First-principles data

1. La2AuIn7 (P4mm): r2SCAN volume 27 Å³/atom
2. Sb(0001)/NdCuS2(001) interface: r²SCAN+rVV10 (remark: this method failed a lab check: work of separation) work of separation per unit area 0.409 J m-2
3. Cl1 O3 S1 Tl1 (#166): r2SCAN (remark: has imaginary modes; without LO-TO splitting) highest Γ-point phonon frequency 1278 1/cm
4. In1 Na1 S2 (#166): the relaxation of a second structure type (r²SCAN) DFT bandgap difference (chalcopyrite minus original structure) 0.21 eV, volumetric change ΔV/V upon conversion to the chalcopyrite-type phase 26.2 %
5. C20H32CoN6O12 (#2): r²SCAN+rVV10 m_e* 4.50 m₀
6. P21/c MoO2(010) on Fm-3m ZrO2(111), fit 2: r²SCAN+rVV10 closest atomic contact across the interface 1.81 Å, dipole potential step across the interface 1.50 eV
7. wurtzite ZnTe (P63mc), (21-30) surface: r2SCAN surface formation energy 0.3 J m-2 [expt.: ZnTe (F-43m): surface energy 0.56 J/m² ((110) face, fracture energy, fracture experiments)]
8. CrF3 (R-3c), Cr 2p3/2 core level: HSE06 E_B measured from E_VBM 574.38 eV
9. Cr1 Sb1 Se2 (#166): r2SCAN Sb NQCC (absolute value) 302 MHz, highest Sb NQR frequency 90.6 MHz, selenium electric field gradient (V_zz) 12.2 ×10²¹ V/m², η_Q(Se) 0.00
10. B2 Fe1 Mn2(101) slab (#127), 7.7 Å thick film: PBEsol surface formation energy 3.5 J m-2
11. Cu1 La3 Zn2 (#123): r2SCAN imaginary part of the interband dielectric function at 0.5 eV 46, imaginary part of the interband dielectric function at 0.75 eV 30, imaginary part of the interband dielectric function at 1 eV 25, imaginary part of the interband dielectric function at 1.25 eV 28, imaginary part of the interband dielectric function at 1.5 eV 25, imaginary part of the interband dielectric function at 2 eV 20
12. cubic Laves phase LaIr2: r2SCAN mean coefficient of linear thermal expansion at 1000 K 9.0 ppm/K, mean coefficient of linear thermal expansion at 1300 K 9.1 ppm/K
13. Pd1 Se32 Te7(-211) slab (#1): r²SCAN+rVV10 (remark: perhaps lowered by a distortion) surface formation energy 0.2 J m-2
14. Au1 S2 Sc1 (#166): PBEsol lowest optical-branch frequency at the BZ center (negative for an imaginary mode) 72.30 1/cm, average high-frequency dielectric constant 8.475, mean long-wavelength refractive index 2.911
15. P1 Pt3 Sr4 (#25): r2SCAN lattice parameter along the a axis 4.412 Å, b lattice parameter 4.424 Å, cell parameter along the c axis 10.99 Å
16. Br6 Ge1 Sc4 (#55): r²SCAN+rVV10 germanium electric field gradient (V_zz) -1.88 ×10²¹ V/m², η_Q(Ge) 0.40, Ge NQCC (absolute value) 8.90 MHz, highest Ge NQR frequency 1.46 MHz